Computed values

Task: estimate the r²SCAN result for V₃Ir on a diamond(110) substrate.
Answer: interface energy 3.61 J/m²

Q: What does r2SCAN with HSE06 band edges give for nitrogen at the oxygen position in MgTi₂O₂(PO₄)₂ in P2₁/c (site 4e at 0.26 0.51 0.18)?
A: The zero phonon line (electron capture at charge 0) is 2.74 eV, the relaxation energy (electron capture at charge 0) is 1.32 eV, the mean phonon energy (electron capture at charge 0) is 79 meV, the lower bound on the Huang Rhys factor (electron capture at charge 0) is 16.6, the classical barrier to nonradiative capture (electron capture at charge 0) is 0.39 eV and the emission peak if radiative (electron capture at charge 0) is 1.43 eV.

Q: What does r2SCAN+rVV10 give for C₁₀H₄N₂S₂ in P2₁/c (+2% biaxial strain in the (010) plane)?
A: The electron effective mass is 2.39 electron masses.

Q: What does HSE give for MgBeSi2As4 in I-4?
A: The calculated band gap is 1.8 eV.

Q: What does r2SCAN with HSE06 band edges give for the barium vacancy in BaGeOF₄ in Pbcm?
A: The zero phonon line (electron capture at charge -1) is 3.93 eV, the relaxation energy (electron capture at charge -1) is 1.65 eV, the mean phonon energy (electron capture at charge -1) is 53 meV, the lower bound on the Huang Rhys factor (electron capture at charge -1) is 31.1, the classical barrier to nonradiative capture (electron capture at charge -1) is 0.79 eV and the emission peak if radiative (electron capture at charge -1) is 2.28 eV.

Q: What does r²SCAN give for Y6CrGe2S14 in P1?
A: The bulk over shear modulus is 2.21, the longitudinal sound speed is 5.07 km/s, the transverse sound speed is 2.69 km/s, the mean sound speed is 3.01 km/s, the Debye temperature is 324 K and the minimum lattice thermal conductivity is 0.76 W/(m K).

Q: What does r2SCAN+rVV10 give for TaON(100) with a Mg(101̄0) overlayer (remark: this method failed a lab check: work of separation)?
A: The work of separation is 1.62 J/m².

Task: estimate the HSE06+SOC result for valence-band holes in AgRh(SO₄)₂ in C2/m.
Answer: Seebeck coefficient at 600 K (doping 1e+18 per cm³) 751 μV/K, Seebeck coefficient at 600 K (doping 1e+19 per cm³) 553 μV/K, Seebeck coefficient at 600 K (doping 1e+20 per cm³) 355 μV/K and Seebeck coefficient at 600 K (doping 1e+21 per cm³) 160 μV/K